Q: What does PBE0 give for the Sc–Ta complex (Sc_Hf–Ta_Hf) in hafnium zirconate [Pc, No. 7] (ordered mixed crystal) (remark: some electrons of Sc_Hf–Ta_Hf(-4) may be the host's own; some electrons of Ta_Hf(-3) may be the host's own)?
A: The complex binding energy ((Sc_Hf-Ta_Hf)[4-] from Sc_Hf[-] + Ta_Hf[3-], energy cost of separating the pair) is -0.24 eV.

Q: What does hybrid DFT (HSE06) give for the N–N complex (N_i–N_i) in monoclinic hafnium(IV) oxide [P21/c, No. 14] (remark: the host may rearrange around N_i–N_i(-4); N_i–N_i(-4) may not be converged; N_i(-3) can rearrange into a lower defect; the host may rearrange around N_i(-3); N_i can rearrange into a lower defect)?
A: The complex binding energy ((N_i-N_i)[4-] from N_i[3-] + N_i[-], energy cost of separating the pair) is 1.10 eV.

Task: estimate the hybrid DFT (HSE06) result for the P–vacancy complex (P_C–v_Si) in 4H-carborundum [P63mc, No. 186] (remark: P_C–v_Si(-1) can rearrange into a lower defect; P_C–v_Si can rearrange into a lower defect; v_Si can rearrange into a lower defect).
Answer: complex binding energy ((P_C-v_Si)[-] from P_C[+] + v_Si[2-], energy cost of separating the pair) 3.50 eV

Q: What does hybrid DFT (HSE06) give for the Zn–Zn complex (Zn_In–Zn_In) in zinc blende indium monophosphide [F-43m, No. 216] (remark: the host may rearrange around Zn_In–Zn_In(0))?
A: The complex binding energy (p-type limit, E_F = E_v, energy cost of separating the pair) is 0.17 eV and the complex binding energy (neutral pair from neutral constituents, energy cost of separating the pair) is 0.17 eV.

Task: estimate the DFT (r2SCAN) result for the P–vacancy complex (P_Si–v_O) in hafnium(IV) silicate [I41/amd, No. 141].
Answer: complex binding energy ((P_Si-v_O)[3+] from P_Si[+] + v_O[2+], energy cost of separating the pair) -0.89 eV, complex binding energy ((P_Si-v_O)[+] from P_Si[+] + v_O[0], energy cost of separating the pair) 1.15 eV, complex binding energy ((P_Si-v_O)[-] from P_Si[-] + v_O[0], energy cost of separating the pair) 1.11 eV and complex binding energy ((P_Si-v_O)[3-] from P_Si[-] + v_O[2-], energy cost of separating the pair) 2.17 eV

Task: estimate the hybrid DFT (HSE06) result for the In–Li complex (In_Ga–Li_i) in wurtzite gallium mononitride [P63mc, No. 186].
Answer: complex binding energy ((In_Ga-Li_i)[+] from In_Ga[0] + Li_i[+], energy cost of separating the pair) 0.07 eV

Task: estimate the PBE0 result for F on O's site next to Ti on Ga's site in beta-Ga2O3 [C2/m].
Answer: complex binding energy ((F_O-Ti_Ga)[2+] from F_O[+] + Ti_Ga[+], energy cost of separating the pair) -0.61 eV and complex binding energy ((F_O-Ti_Ga)[+] from F_O[+] + Ti_Ga[0], energy cost of separating the pair) 0.05 eV

Task: estimate the PBE0 result for the Mg–N complex (Mg_Zn–N_O) in indium gallium zinc oxide [P2/m, No. 10] (ordered mixed crystal) (remark: Mg_Zn–N_O(+5) has rearranged away from the named sites; Mg_Zn–N_O(+5) may not be converged; N_O(+5) may not be converged).
Answer: complex binding energy ((Mg_Zn-N_O)[5+] from Mg_Zn[0] + N_O[5+], energy cost of separating the pair) -0.55 eV

Task: estimate the hybrid DFT (HSE06) result for the Si–Si complex (Si_B–Si_B) in c-boron nitride.
Answer: complex binding energy (p-type limit, E_F = E_v, energy cost of separating the pair) -0.87 eV, complex binding energy (E_F = E_v + E_g/2, energy cost of separating the pair) -0.87 eV, complex binding energy (n-type limit, E_F = E_c, energy cost of separating the pair) 2.07 eV and complex binding energy (neutral pair from neutral constituents, energy cost of separating the pair) 2.25 eV

Q: What does PBE0 give for the Ge–Hf complex (Ge_Si–Hf_Si) in α-quartz silicon(IV) oxide [P3221, No. 154]?
A: The complex binding energy ((Ge_Si-Hf_Si)[0] from Ge_Si[0] + Hf_Si[0], energy cost of separating the pair) is -0.06 eV.

Q: What does hybrid DFT (HSE06) give for the Hf–Mo complex (Hf_In–Mo_In) in c-diindium trioxide?
A: The complex binding energy ((Hf_In-Mo_In)[3+] from Hf_In[+] + Mo_In[2+], energy cost of separating the pair) is -0.63 eV and the complex binding energy ((Hf_In-Mo_In)[2+] from Hf_In[+] + Mo_In[+], energy cost of separating the pair) is -0.30 eV.

Q: What does hybrid DFT (HSE06) give for the F–Sc complex (F_O–Sc_Mg) in rock salt magnesium monoxide?
A: The complex binding energy (p-type limit, E_F = E_v, energy cost of separating the pair) is -0.72 eV, the complex binding energy (E_F = E_v + E_g/2, energy cost of separating the pair) is -0.72 eV, the complex binding energy (n-type limit, E_F = E_c, energy cost of separating the pair) is 0.18 eV and the complex binding energy (neutral pair from neutral constituents, energy cost of separating the pair) is 0.18 eV.